Y3IrPd2Tl3 (space group #189)
functional: r2SCAN
net magnetization: 0.00 μ_B/atom

tetragonal SiS2 (space group #122), -3% biaxial strain in the (001) plane
functional: PBE
calculated bandgap: 3.10 eV

KMgP (space group #129)
functional: r²SCAN+rVV10
mass per unit volume: 2.13 g/cm^3
decomposition energy ΔEd (compound minus competing phases): -172 meV atom⁻¹
energy of cohesion: 2.91 eV/atom

LiCa2ScC4 (space group #71)
functional: r2SCAN
E_form: -0.18 eV/atom

rocksalt CaS (space group #225), -0.75% biaxial strain in the (001) plane
functional: PBEsol
remark: doubtful
conduction-band effective mass: 0.39 m_0

Ta2Te (space group #129)
functional: r²SCAN+rVV10
mass per unit volume: 12.58 g/cm^3
energy of cohesion: 6.65 eV/atom
DOS(EF): 0.82 per eV per atom

Cd2Nb2O7 (space group #46)
functional: r2SCAN
net magnetization: 0.00 μ_B/atom

BiTh3O2N2 (space group #115)
functional: r2SCAN
E_form: -2.60 eV/atom

2H-TaTe2 (space group #194)
functional: r²SCAN+rVV10
mass per unit volume: 8.75 g/cm^3
DOS(EF): 0.46 per eV per atom
measured: TaTe2 (C2/m): density = 9.4 g/cm³

TlYbS2 (space group #166)
functional: r2SCAN
mass per unit volume: 7.24 g/cm^3
energy of cohesion: 4.01 eV/atom

Al3B5N8 (space group #25), at 4.5 GPa
functional: LDA
cell volume per atom: 9.0 Å3/atom

MgRhF7 (space group #74)
functional: r2SCAN
mass per unit volume: 3.33 g/cm^3
decomposition energy ΔEd (compound minus competing phases): 9 meV atom⁻¹
energy of cohesion: 3.78 eV/atom